We ran r²SCAN+D3(BJ) on Rb2CuAuO4 (Amm2) and found that its static εr is 6.0.

We ran PBEsol on ordered Ba₀.₅Sr₀.₅O₂ (Cmmm) and found that its static εr is 23.3.

We ran r2SCAN on MgBeSn2P4 (I-4) and found that its static εr is 11.5.

When antifluorite dimagnesium carbide ((001) in-plane biaxial strain of +3%) is calculated with r²SCAN+D4, the static εr is 17.2.

We ran r²SCAN+U and HSE06 on LaMnSbO₆ (P312) and found that its static εr is 15.5.

We ran r²SCAN and r²SCAN+rVV10 on Sr₂CaTe₃ (Immm) and found that its static εr is 10.8.

When pseudobrookite ferric titanate is calculated with r²SCAN+U and HSE06, the static εr is 22.4.

When KCaClBr₂ (Cmcm) is calculated with PBEsol, the static εr is 6.6.

When brushite CaHPO₄·2H₂O is calculated with r²SCAN and r²SCAN+rVV10, the static εr is 6.1.

When BaY₂O₄ (barium yttrium oxide) (Fd-3m) is calculated with PBEsol, the static εr is 15.6.

When Cr(BF₄)₂ (C2/c) is calculated with r²SCAN+U and HSE06, the static εr is 4.1.

When ordered ZnSe₀.₂S₀.₈ (P3m1) is calculated with r2SCAN, the static εr is 8.6.

We ran r²SCAN+D3(BJ) on Cs₂GeF₂Cl₄ (I4/mmm) (at 2 GPa) and found that its static εr is 5.1.

We ran r2SCAN on In2O3 (Pbcn) (+1.5% uniaxial strain along [010]) and found that its static εr is 13.7.

When AlSnO(BO3) (Pnma) is calculated with r2SCAN, the static εr is 11.8.

When SrCaSn₃O₈ (Cm) is calculated with r²SCAN+D3(BJ)-ATM, the static εr is 8.9.